First-principles data

With r2SCAN+U, we obtain for CuCo5O8 (space group R-3m) a Vzz at the Cu nucleus of -1.19 ×10²¹ V/m², a (Vxx − Vyy)/Vzz at the Cu site of 0.00, a Cu NQCC (absolute value) of 6.31 MHz and a Cu NQR frequency ν_NQR (highest line) of 3.16 MHz.

With r2SCAN+rVV10, we obtain for Rb2Tl2SnBr6 (space group C2/m) a Vzz at the Sn nucleus of 0.40 ×10²¹ V/m² and a (Vxx − Vyy)/Vzz at the Sn site of 0.07.

Calculations on KSb2Se4 (space group P-1) with r2SCAN+rVV10 yield a Vzz at the K nucleus of -0.85 ×10²¹ V/m², a (Vxx − Vyy)/Vzz at the K site of 0.36, a K NQCC (absolute value) of 1.24 MHz and a K NQR frequency ν_NQR (highest line) of 0.632 MHz.

Calculations on BaAuN (space group C2/m) with r2SCAN+rVV10 yield a Vzz at the Ba nucleus of -8.65 ×10²¹ V/m², a (Vxx − Vyy)/Vzz at the Ba site of 0.64, a Ba NQCC (absolute value) of 49.4 MHz, a Ba NQR frequency ν_NQR (highest line) of 26.3 MHz, a Vzz at the N nucleus of -1.77 ×10²¹ V/m² and a (Vxx − Vyy)/Vzz at the N site of 0.27.

Calculations on Rb2NaInI4 (space group P2/m) with r2SCAN+rVV10 yield a Vzz at the Na nucleus of 0.13 ×10²¹ V/m², a (Vxx − Vyy)/Vzz at the Na site of 0.01, a Na NQCC (absolute value) of 0.327 MHz, a Na NQR frequency ν_NQR (highest line) of 0.164 MHz, a Vzz at the In nucleus of 0.97 ×10²¹ V/m² and a (Vxx − Vyy)/Vzz at the In site of 0.72.

With r²SCAN, we obtain for ScCrPt4Ga2 (space group P4/mmm) a Vzz at the Sc nucleus of -1.55 ×10²¹ V/m², a (Vxx − Vyy)/Vzz at the Sc site of 0.00, a Sc NQCC (absolute value) of 8.27 MHz, a Sc NQR frequency ν_NQR (highest line) of 1.77 MHz, a Vzz at the Cr nucleus of -2.91 ×10²¹ V/m² and a (Vxx − Vyy)/Vzz at the Cr site of 0.00.

Calculations on Nd2AlO3N (space group I4mm) with r²SCAN yield a Vzz at the Al nucleus of 1.03 ×10²¹ V/m², a (Vxx − Vyy)/Vzz at the Al site of 0.00, an Al NQCC (absolute value) of 3.67 MHz, an Al NQR frequency ν_NQR (highest line) of 1.10 MHz, a Vzz at the N nucleus of -1.37 ×10²¹ V/m² and a (Vxx − Vyy)/Vzz at the N site of 0.00.

Calculations on Fe3Ir (space group R-3m) with r²SCAN yield a Vzz at the Fe nucleus of 2.09 ×10²¹ V/m².

With r²SCAN, we obtain for Ti4SnO10 (space group P-1) a Vzz at the Sn nucleus of -3.60 ×10²¹ V/m² and a (Vxx − Vyy)/Vzz at the Sn site of 0.98.

With r2SCAN+rVV10, we obtain for C16H15NO2S (space group P-1) a Vzz at the N nucleus of -7.13 ×10²¹ V/m², a (Vxx − Vyy)/Vzz at the N site of 0.73, a N NQCC (absolute value) of 3.52 MHz, a N NQR frequency ν_NQR (highest line) of 3.28 MHz, a Vzz at the S nucleus of 20.8 ×10²¹ V/m² and a (Vxx − Vyy)/Vzz at the S site of 0.41.

Calculations on Ba2Pd6AgSb (space group C2/m) with r²SCAN yield a Vzz at the Sb nucleus of -13.0 ×10²¹ V/m², a (Vxx − Vyy)/Vzz at the Sb site of 0.37, a Sb NQCC (absolute value) of 171 MHz and a Sb NQR frequency ν_NQR (highest line) of 50.0 MHz.

Calculations on Rb2Pb2Ti2O7 (space group P-3m1) with r²SCAN yield a Vzz at the Rb nucleus of 1.46 ×10²¹ V/m², a (Vxx − Vyy)/Vzz at the Rb site of 0.00, a Rb NQCC (absolute value) of 4.71 MHz, a Rb NQR frequency ν_NQR (highest line) of 2.35 MHz, a Vzz at the Pb nucleus of -38.5 ×10²¹ V/m² and a (Vxx − Vyy)/Vzz at the Pb site of 0.00.

Calculations on La2Ni9Al16 (space group Immm) with r²SCAN yield a Vzz at the La nucleus of -8.94 ×10²¹ V/m², a (Vxx − Vyy)/Vzz at the La site of 0.01, a La NQCC (absolute value) of 44.6 MHz and a La NQR frequency ν_NQR (highest line) of 9.55 MHz.

With r2SCAN+U, we obtain for CuZnP2O7 (space group P-1) a Vzz at the Cu nucleus of -17.7 ×10²¹ V/m², a (Vxx − Vyy)/Vzz at the Cu site of 0.12, a Cu NQCC (absolute value) of 94.2 MHz, a Cu NQR frequency ν_NQR (highest line) of 47.2 MHz, a Vzz at the Zn nucleus of 5.87 ×10²¹ V/m² and a (Vxx − Vyy)/Vzz at the Zn site of 0.45.

With r²SCAN, we obtain for LiCe2In3 (space group P63/mmc) a Vzz at the Li nucleus of 0.07 ×10²¹ V/m², a (Vxx − Vyy)/Vzz at the Li site of 0.02, a Li NQCC (absolute value) of 0.063 MHz, a Li NQR frequency ν_NQR (highest line) of 0.031 MHz, a Vzz at the In nucleus of 12.2 ×10²¹ V/m² and a (Vxx − Vyy)/Vzz at the In site of 0.50.

Calculations on Y2RhSb (space group P21/m) with r²SCAN yield a Vzz at the Rh nucleus of 14.0 ×10²¹ V/m², a (Vxx − Vyy)/Vzz at the Rh site of 0.30, a Vzz at the Sb nucleus of -3.24 ×10²¹ V/m², a (Vxx − Vyy)/Vzz at the Sb site of 0.04, a Sb NQCC (absolute value) of 42.5 MHz and a Sb NQR frequency ν_NQR (highest line) of 12.7 MHz.

With r²SCAN, we obtain for HfZr5N4 (space group C2/m) a Vzz at the Hf nucleus of -9.39 ×10²¹ V/m², a (Vxx − Vyy)/Vzz at the Hf site of 0.17, a Hf NQCC (absolute value) of 765 MHz and a Hf NQR frequency ν_NQR (highest line) of 163 MHz.

With r²SCAN, we obtain for Rb3SrPb2F9 (space group P-3m1) a Vzz at the Sr nucleus of -5.63 ×10²¹ V/m², a (Vxx − Vyy)/Vzz at the Sr site of 0.00, a Sr NQCC (absolute value) of 41.5 MHz, a Sr NQR frequency ν_NQR (highest line) of 6.92 MHz, a Vzz at the Pb nucleus of 3.82 ×10²¹ V/m² and a (Vxx − Vyy)/Vzz at the Pb site of 0.00.

With r²SCAN, we obtain for Ag2MgAlS4 (space group I-4) a Vzz at the Mg nucleus of -0.34 ×10²¹ V/m², a (Vxx − Vyy)/Vzz at the Mg site of 0.00, a Mg NQCC (absolute value) of 1.62 MHz, a Mg NQR frequency ν_NQR (highest line) of 0.487 MHz, a Vzz at the Al nucleus of 0.09 ×10²¹ V/m² and a (Vxx − Vyy)/Vzz at the Al site of 0.00.

Calculations on Li3GaSiO5 (space group Pna21) with r²SCAN yield a Vzz at the Ga nucleus of -3.11 ×10²¹ V/m², a (Vxx − Vyy)/Vzz at the Ga site of 0.43, a Ga NQCC (absolute value) of 12.8 MHz, a Ga NQR frequency ν_NQR (highest line) of 6.61 MHz, a Vzz at the Si nucleus of -3.49 ×10²¹ V/m² and a (Vxx − Vyy)/Vzz at the Si site of 0.86.

With r²SCAN, we obtain for CsYMo2O8 (space group P2/c) a Vzz at the Cs nucleus of 7.19 ×10²¹ V/m², a (Vxx − Vyy)/Vzz at the Cs site of 0.41, a Cs NQCC (absolute value) of 0.596 MHz, a Cs NQR frequency ν_NQR (highest line) of 0.125 MHz, a Vzz at the Y nucleus of -6.62 ×10²¹ V/m² and a (Vxx − Vyy)/Vzz at the Y site of 0.03.

With r²SCAN, we obtain for LaCu2Zn2 (space group I4/mmm) a Vzz at the La nucleus of 3.84 ×10²¹ V/m², a (Vxx − Vyy)/Vzz at the La site of 0.00, a La NQCC (absolute value) of 19.1 MHz, a La NQR frequency ν_NQR (highest line) of 4.10 MHz, a Vzz at the Cu nucleus of -2.83 ×10²¹ V/m² and a (Vxx − Vyy)/Vzz at the Cu site of 0.00.

With r2SCAN+rVV10, we obtain for Cs3K3SrI8 (space group R-3m) a Vzz at the Cs nucleus of -4.70 ×10²¹ V/m², a (Vxx − Vyy)/Vzz at the Cs site of 0.06, a Cs NQCC (absolute value) of 0.390 MHz, a Cs NQR frequency ν_NQR (highest line) of 0.084 MHz, a Vzz at the K nucleus of 0.45 ×10²¹ V/m² and a (Vxx − Vyy)/Vzz at the K site of 0.33.

With r2SCAN+rVV10, we obtain for Ba6As3O (space group Cmc21) a Vzz at the O nucleus of -0.85 ×10²¹ V/m², a (Vxx − Vyy)/Vzz at the O site of 0.01, an O NQCC (absolute value) of 0.524 MHz and an O NQR frequency ν_NQR (highest line) of 0.157 MHz.

With r2SCAN+U, we obtain for LiMoSiO4 (space group Cmcm) a Vzz at the Li nucleus of -0.26 ×10²¹ V/m², a (Vxx − Vyy)/Vzz at the Li site of 0.09, a Li NQCC (absolute value) of 0.247 MHz, a Li NQR frequency ν_NQR (highest line) of 0.124 MHz, a Vzz at the Mo nucleus of -8.91 ×10²¹ V/m² and a (Vxx − Vyy)/Vzz at the Mo site of 0.31.

Calculations on MnNi3Cu4 (space group C2/m) with r²SCAN yield a Vzz at the Mn nucleus of -1.55 ×10²¹ V/m², a (Vxx − Vyy)/Vzz at the Mn site of 0.82, a Mn NQCC (absolute value) of 12.4 MHz and a Mn NQR frequency ν_NQR (highest line) of 3.37 MHz.

With r²SCAN, we obtain for Sc2CoCuIn4 (space group Amm2) a Vzz at the Co nucleus of 3.40 ×10²¹ V/m², a (Vxx − Vyy)/Vzz at the Co site of 0.07, a Co NQCC (absolute value) of 34.6 MHz, a Co NQR frequency ν_NQR (highest line) of 7.40 MHz, a Vzz at the Cu nucleus of 2.64 ×10²¹ V/m² and a (Vxx − Vyy)/Vzz at the Cu site of 0.53.

With r²SCAN, we obtain for Sc4MgIr2Ga (space group R-3m) a Vzz at the Mg nucleus of -0.30 ×10²¹ V/m², a (Vxx − Vyy)/Vzz at the Mg site of 0.00, a Mg NQCC (absolute value) of 1.47 MHz, a Mg NQR frequency ν_NQR (highest line) of 0.440 MHz, a Vzz at the Ga nucleus of 0.84 ×10²¹ V/m² and a (Vxx − Vyy)/Vzz at the Ga site of 0.00.

Calculations on LaRhPdSnSb (space group P4/nmm) with r²SCAN yield a Vzz at the Pd nucleus of -1.28 ×10²¹ V/m², a (Vxx − Vyy)/Vzz at the Pd site of 0.00, a Pd NQCC (absolute value) of 20.4 MHz, a Pd NQR frequency ν_NQR (highest line) of 6.12 MHz, a Vzz at the Sn nucleus of -14.1 ×10²¹ V/m² and a (Vxx − Vyy)/Vzz at the Sn site of 0.00.

With r²SCAN, we obtain for Ti5Ni4Zn (space group P4/mmm) a Vzz at the Zn nucleus of -3.64 ×10²¹ V/m², a (Vxx − Vyy)/Vzz at the Zn site of 0.00, a Zn NQCC (absolute value) of 10.7 MHz and a Zn NQR frequency ν_NQR (highest line) of 3.22 MHz.

With r2SCAN+rVV10, we obtain for KCuP2Se5 (space group P21/c) a Vzz at the K nucleus of -0.69 ×10²¹ V/m², a (Vxx − Vyy)/Vzz at the K site of 0.43, a K NQCC (absolute value) of 1.00 MHz, a K NQR frequency ν_NQR (highest line) of 0.516 MHz, a Vzz at the Cu nucleus of 1.72 ×10²¹ V/m² and a (Vxx − Vyy)/Vzz at the Cu site of 0.92.

With r²SCAN, we obtain for MgAl2TeS6 (space group C2/c) a Vzz at the Mg nucleus of -0.76 ×10²¹ V/m², a (Vxx − Vyy)/Vzz at the Mg site of 0.42, a Mg NQCC (absolute value) of 3.64 MHz, a Mg NQR frequency ν_NQR (highest line) of 1.06 MHz, a Vzz at the Al nucleus of 1.83 ×10²¹ V/m² and a (Vxx − Vyy)/Vzz at the Al site of 0.19.